Computed values

V5RhGa2 (P-4m2) was studied in MACE-MPA-0 (machine-learned potential), where its unit-cell volume (8 atoms) equals 108.6 Å³.

Within r²SCAN+rVV10, titanium oxydifluoride (TiOF2) (Imma, no. 74) is found to have a unit-cell volume of 169.8 Å³ and a number of formula units Z of 4.

Within r2SCAN meta-GGA, intermetallic Ba6Au3In (P21/m, no. 11) is found to have a unit-cell volume of 865.6 Å³ and a number of atoms in the cell of 20.

Within PET-MAD-S 1.6+D3(BJ) (machine-learned potential), Be2Zn3S4Se (R3m) is found to have a unit-cell volume (hexagonal axes, Z = 3) of 534.1 Å³.

CsCl-type PdAl was studied in r²SCAN+rVV10, where its unit-cell volume equals 28.18 Å³ and its number of formula units Z equals 1.

LaMgPd2In4 (Amm2) was studied in r2SCAN meta-GGA, where its unit-cell volume (Z = 2) equals 358.6 Å³.

Within r²SCAN+rVV10, ZnSiN2 (P-6m2) is found to have a unit-cell volume (Z = 1) of 46.89 Å³.

Cs2TiBr4Cl2 (I4/mmm, no. 139) was studied in optB88-vdW, where its unit-cell volume equals 591.1 Å³ and its number of formula units Z equals 2.

intermetallic PuPt (Cmcm, no. 63) was studied in PET-OMat-S (machine-learned potential), where its unit-cell volume (Z = 4) equals 181.7 Å³.

Within SevenNet-0 (machine-learned potential), 2H-carborundum is found to have a unit-cell volume (4 atoms) of 41.99 Å³.

Within r2SCAN meta-GGA, manganese ruthenium silicide (MnRu3Si4) (R3, no. 146) is found to have a unit-cell volume (hexagonal axes) of 309.6 Å³, a number of atoms in the cell of 24 and a volume per atom of 12.90 Å³.

Within r²SCAN+rVV10, C15H17NO2 (P21, no. 4) is found to have a unit-cell volume of 599.2 Å³, a number of formula units Z of 2 and a volume per atom of 8.560 Å³.

intermetallic HfRe (P-6m2, no. 187) was studied in DFT (PBE), where its unit-cell volume equals 36.53 Å³ and its number of atoms in the cell equals 2.

rhodium platinum silicide (RhPt3Si8) (Pm-3m, no. 221) was studied in r2SCAN meta-GGA, where its unit-cell volume (Z = 1) equals 187.8 Å³ and its volume per atom equals 15.65 Å³.

Within r2SCAN meta-GGA, Ti2Pt2GeSi (P-4m2, no. 115) is found to have a unit-cell volume (6 atoms) of 103.1 Å³.

rhenium phosphide (Re2P) (Pnma, no. 62) was studied in r2SCAN meta-GGA, where its unit-cell volume equals 163.7 Å³ and its number of atoms in the cell equals 12.

Within DFT (PBE), Sn2SeTe (R-3m, no. 166) is found to have a unit-cell volume (hexagonal axes) of 366.8 Å³ and a number of formula units Z of 3.

WCd11As24 (C222) was studied in r²SCAN+rVV10, where its unit-cell volume equals 1765 Å³ and its number of atoms in the cell equals 72.

double perovskite Cs2NaInBr6 was studied in PET-MAD-S 1.6+D3(BJ) (machine-learned potential), where its unit-cell volume (40 atoms) equals 1347 Å³.

Ni4GeSi (P4/mmm, no. 123) was studied in MACE-MPA-0 (machine-learned potential) (remark: doubtful: it relaxed to a cell whose proportions differ from the given one's by over 8%), where its unit-cell volume equals 78.89 Å³ and its number of atoms in the cell equals 6.

Within HSE06 hybrid DFT, strontium lutetium tantalum oxide (Sr2LuTaO6) (C2/m, no. 12) is found to have a unit-cell volume of 276.4 Å³, a number of formula units Z of 2 and a volume per atom of 13.82 Å³.

Ag2ZnSiSe2Te2 (C2, no. 5) was studied in PET-OMAD-S+D3(BJ) (machine-learned potential), where its unit-cell volume (16 atoms) equals 402.9 Å³.

Within HSE03+SOC, Ru4C2SSe (P-6m2, no. 187) is found to have a unit-cell volume of 100.5 Å³ and a number of formula units Z of 1.

intermetallic Sc5RuAg4 (P4/mmm, no. 123) was studied in DFT (PBEsol), where its unit-cell volume (10 atoms) equals 185.7 Å³.

intermetallic Ce2Cu2Zn (C2/m, no. 12) was studied in r2SCAN meta-GGA, where its unit-cell volume equals 416.8 Å³ and its number of atoms in the cell equals 20.

barium tin sulfide (BaSnS2) (P21/c, no. 14) was studied in MS2, where its unit-cell volume (Z = 4) equals 471.8 Å³.

Hf2OS (P63/mmc, no. 194) was studied in revTPSS, where its unit-cell volume (Z = 2) equals 111.6 Å³.

Within DFT (PBEsol), cesium erbium sulfide (CsErS2) (R-3m, no. 166) is found to have a unit-cell volume (hexagonal axes) of 332.4 Å³ and a number of formula units Z of 3.

intermetallic Fe2Co5Ga (I4/mmm, no. 139) was studied in DFT (PBE), where its unit-cell volume equals 184.8 Å³ and its number of atoms in the cell equals 16.

Within SCAN+rVV10, molybdenum(III) chloride (MoCl3) (Pm-3m, no. 221) is found to have a unit-cell volume (Z = 1) of 107.2 Å³.

Within DFT (PBEsol), HfNbTi2C4 (Cmmm) is found to have a unit-cell volume (16 atoms) of 172.9 Å³.

tungsten titanium molybdenum sulfide (WTiMoS6) (P3m1, no. 156) was studied in GFN1-xTB (tight binding) (remark: doubtful: it relaxed to a cell whose proportions differ from the given one's by over 8%), where its unit-cell volume (9 atoms) equals 153.5 Å³ and its volume per atom equals 17.05 Å³.